Within r²SCAN, BaSc2F8 (C2/m) (at 300 K) is found to have a lattice thermal conductivity (a) of 3.3 W/(m K), a lattice thermal conductivity (b) of 2.7 W/(m K) and a lattice thermal conductivity (c) of 3.6 W/(m K).